Calculated properties

## CsGaSBr₂ (C2/m)
HSE06 results
magnetic moment per formula unit: 0.00 μB